Calculated properties

When Li2AlBSe4 (space group I-4) is calculated with OFR2, the volume of the unit cell (16 atoms) is 323.3 Å³ and the volume per atom is 20.21 Å³.